Calculated properties

[r²SCAN] CaO6Ti2Zn (P42/nmc): volume = 10.5 Å³/atom
[r²SCANh] Cs3CuPdS4 (Cmc21): volume = 31.1 Å³/atom
[SevenNet-0 (machine-learned potential)] Co2ZrSi2 (I4/mmm), -2.25% uniaxial strain along [110]: energy relative to the unstrained cell = 3.785 meV/atom, uniaxial stress, positive in tension = -4.103 GPa
[r²SCAN+U] barium ferrate (Pnma): largest atomic moment = 1.43 μB, magnetisation = 0.00 T, lead of parallel spins over the best other order = -5 meV per magnetic atom